According to r²SCAN, Ce3InN (Pm-3m) (remark: the magnetic order is undecided) has a magnetic moment of 0.00 μB per formula unit.
According to r²SCAN, ErAcAl<sub>4</sub> intermetallic (P6/mmm) (remark: 4f moments left out) has a magnetic moment of 0.00 μB per formula unit.
At the r²SCAN level, LaMoO4 (C2/c) shows a total spin moment per formula unit of 0.00 μB.
According to PBEsol, HfZrTiMnAl<sub>3</sub> (P3m1) (remark: another spin order may be lower) has a net magnetic moment of 1.23 μB/formula unit.
According to r2SCANh, Ga15Mo8AsO48 (Fmm2) (remark: the magnetic order is undecided) has a total spin moment of 0.00 μB/formula unit.
At the optB86b-vdW level, Fe<sub>3</sub>Co<sub>2</sub>Pt intermetallic (P-3m1) (remark: another spin order may be lower) shows a total magnetic moment of 12.08 μB per formula unit.
At the r²SCAN level, CsSm<sub>63</sub> intermetallic (Fm-3m) (remark: 4f moments left out) shows a total magnetic moment per formula unit of 0.00 μB.
At the r²SCAN level, AlHfVO<sub>6</sub> (aluminum hafnium vanadium oxide) (Cm) shows a total spin moment per formula unit of 0.00 μB.
At the r²SCAN level, ZrIn (P4/mmm) shows a net moment per formula unit of 0.00 μB.
According to r²SCAN, ThAl<sub>3</sub>C<sub>3</sub> (thorium aluminum carbide) (P6<sub>3</sub>/mmc) has a total magnetic moment of 0.00 μB per formula unit.
According to r2SCAN+U, NaCoO<sub>2</sub> (sodium cobalt oxide) (Pna2<sub>1</sub>) has a magnetic moment of 0.00 μB per formula unit.
According to r²SCAN, Co<sub>2</sub>Ga<sub>3</sub> intermetallic (P-3m1) (remark: the magnetic order is undecided) has a magnetic moment of 1.31 μB per formula unit.
According to v2-sregTM, AgNi intermetallic (P4/mmm) has a magnetic moment of 0.35 μB/formula unit.
According to r2SCAN+rVV10, CsBiHf<sub>2</sub>S<sub>6</sub> (cesium bismuth hafnium sulfide) (C2/m) has a total spin moment of 0.00 μB/formula unit.
At the PBEsol level, Mn<sub>3</sub>Al intermetallic (Fm-3m) (remark: not the ground state) shows a net moment per formula unit of 2.40 μB.
According to r²SCAN, TiNi<sub>5</sub>Ge (titanium nickel germanide) (P6<sub>3</sub>/mmc) has a magnetic moment of 0.00 μB/formula unit.
According to PBE, CaSc5Al2 (Amm2) has a total magnetic moment of 0.84 μB per formula unit.
At the HSE06+D3 level, ScNbF<sub>7</sub> (scandium niobium fluoride) (P2<sub>1</sub>) (remark: the magnetic order is undecided) shows a net moment per formula unit of 1.00 μB.
According to r2SCAN+rVV10, Sn<sub>2</sub>BrCl<sub>3</sub> (P2<sub>1</sub>/m) has a total spin moment of 0.00 μB per formula unit.
According to PBEsol, NiPd intermetallic (P-6m2) has a net magnetic moment of 1.06 μB/formula unit.
At the SCAN+rVV10 level, La2MnPd3P4 (P-4m2) (remark: not the ground state) shows a magnetic moment of 4.24 μB per formula unit.
At the PBEsol level, LaMg<sub>4</sub>Pd<sub>2</sub>Pt<sub>2</sub> intermetallic (I4/mmm) shows a total magnetic moment of 0.00 μB per formula unit.
At the r2SCAN+rVV10 level, tetragonal MgRb2SiTe4 (I-42m, No. 121) shows a total magnetic moment of 0.00 μB per formula unit.
According to r²SCAN, Ti<sub>6</sub>ZnBi intermetallic (Pm-3) has a magnetic moment per formula unit of 0.00 μB.